Computed values

formula & space group & system & method & remark & result \\
\hline
ZrCs$_{3}$TeBr$_{5}$ & Cmmm, orthorhombic & - & r2SCAN+rVV10 & - & formation energy from the elements -1.78 eV per atom \\
gillespite-type CrCaSi$_{4}$O$_{10}$ & - & neutral vacancy on the oxygen sublattice (VO), site 8f at 0.54 0.46 0.25, O-rich & r2SCAN+U & - & change in net magnetic moment 0.0 Bohr magnetons \\
GaSc$_{4}$N$_{2}$S & P$\bar{6}$m2, hexagonal & - & r2SCAN meta-GGA & - & average Bader charge of Sc 1.68 e; average Bader charge of Ga -1.31 e; average Bader charge of N -1.99 e; average Bader charge of S -1.41 e \\
HgMgK$_{2}$I$_{6}$ & P1, triclinic & - & r2SCAN+rVV10 & - & mean Bader atomic volume of potassium 23.4 Å^3; mean Bader atomic volume of magnesium 7.2 Å^3; mean Bader atomic volume of mercury 26.2 Å^3; mean Bader atomic volume of iodine 55.1 Å^3 \\
amorphous Sn$_{0.54}$Ga$_{0.21}$Al$_{0.13}$In$_{0.12}$O$_{1.77}$ & - & - & r2SCAN with HSE06's shift & a learned potential made the glass & n at 633 nm 2.004 \\
Cs3Bi2PuS6 & C2/m & - & r2SCAN+rVV10 shifted to the HSE06 gap & - & index of refraction at 589 nm for light polarized perpendicular to the ab-plane 2.37; n$_{a}$(589 nm) 2.55; n$_{b}$(589 nm) 2.56 \\
Ga$_{2}$NiTe$_{4}$ & P1, triclinic & at 300 K & r2SCAN+rVV10 & - & median mean free path of heat carriers 40 nm; median group velocity v$_{g}$ of the heat carriers 1.7 km s⁻¹; median lifetime of the phonons responsible for heat conduction 22 ps \\
celestine (SrSO$_{4}$) & Pnma, orthorhombic & substitutional sodium impurity at the strontium site (NaSr), in the growth that favours it most & r2SCAN with HSE06 band edges & - & charge-state 0 formation energy (E$_{F}$ at the VB maximum) 2.69 eV; charge-state -1 formation energy (E$_{F}$ at the VB maximum) 2.83 eV \\
amorphous Si$_{0.65}$B$_{0.26}$Al$_{0.09}$O$_{1.825}$ & - & - & r2SCAN+rVV10 & a learned potential made the glass & longitudinal acoustic velocity 5.54 km s⁻¹; shear wave velocity 3.28 km s⁻¹ \\
Zn$_{4}$Cd$_{2}$STe$_{2}$Se$_{3}$ & Cm, monoclinic & -3% biaxial strain in the (001) plane, other dimensions held & HSE06 hybrid DFT & - & calculated direct band gap 1.933 eV; half-trace of the in-plane stress tensor (compression negative) -4.432 GPa \\
Ag$_{2}$Y$_{2}$Ba$_{2}$SeS$_{5}$ & Cm, monoclinic & - & r2SCAN+SOC & - & effective mass of electrons 0.46 m_0 \\
Al$_{5}$MnHf & P4/mmm, tetragonal & - & r2SCAN meta-GGA & - & average spin moment m$_{s}$ per Mn site including the moments it induces 2.08 Bohr magnetons \\